Calculated properties

crystal; symmetry; functional; result
tetragonal Ba3V2O7; I4/mmm, #139; DFT (r2SCAN); conventional cell volume (24 atoms) 330.5 Å³
tetragonal NaBaZrBiO6; I-4m2, #119; DFT (r2SCAN); "conventional cell volume (20 atoms) 289.2 Å³; volume per atom 14.46 Å³"
tetragonal Sr2TiZrO6; P4/mmm, #123; SevenNet-l3i5 (machine-learned potential); "conventional cell volume 135.2 Å³; number of formula units Z 1; volume per atom 13.52 Å³"
hexagonal Sc2AsTe; P6_3/mmc, #194; optB88-vdW; "conventional cell volume 184.7 Å³; number of atoms in the cell 8"
tetragonal Lu2NiB2; P4/mbm, #127; DFT (PBE); "conventional cell volume 141.4 Å³; number of atoms in the cell 10"
Zr3Co; Cmcm; DFT (r2SCAN); conventional cell volume (16 atoms) 318.9 Å³
hexagonal HfSiC2; P6_3mc, #186; DFT (PBE); conventional cell volume (Z = 2) 106.0 Å³
hexagonal LaRh3B2; P6/mmm, #191; BEEF-vdW; conventional cell volume (Z = 1) 83.80 Å³
cubic CuPdZnGa; F-43m, #216; DFT (PBEsol); "conventional cell volume 214.2 Å³; number of formula units Z 4; volume per atom 13.39 Å³"
beta-pyrochlore KOs2O6; -; DFT (PBEsol); "conventional cell volume 1028 Å³; number of atoms in the cell 72"
orthorhombic magnesium tetraboride; Pnma, #62; r²SCAN+rVV10; "conventional cell volume 177.2 Å³; number of atoms in the cell 20"
cubic krypton; Im-3m, #229; rVV10; conventional cell volume (2 atoms) 85.35 Å³